Computed values

formula & symmetry & theory & theoretical direct band gap [eV] \\
\hline
CuFe₂O₄H & #166 & HSE06 hybrid DFT & 2.08 \\